formula, symmetry, method, calculated VBM–CBM gap [eV]
Cs2TlSb, No. 11, DFT-HSE06, 0.83